Simulation summary

r2SCAN run on LaPdIn4 [Cmcm, orthorhombic], neutral point defect V_La, La-rich finished: unrelaxed E_form = 3.29 eV, Δμ_tot = 0.0 Bohr magnetons
r2SCAN+rVV10 run on Cs6Au2BrCl3 [C2/m] finished: E_hull = 65 meV per atom, cohesion energy = 3.03 eV/atom, density ρ = 4.36 g/cc, formation energy E_f calculated with spin–orbit coupling (SOC) = -1.534 eV/atom
r2SCAN+U run on Na2ZnU2(C2O4)6·4H2O [P-1] finished: ratio of bulk to shear moduli (K/G) = 2.14, longitudinal speed of sound = 4.53 km s⁻¹, transverse sound velocity = 2.43 km s⁻¹, mean sound speed = 2.72 km s⁻¹, Debye temperature = 363 K, κ_ph,min = 1.1 W/(m·K)
r2SCAN run on InAlTe3 [Cc, monoclinic] finished: density ρ = 4.97 g/cc, energy relative to competing phases = 3 meV per atom, cohesion energy = 3.07 eV/atom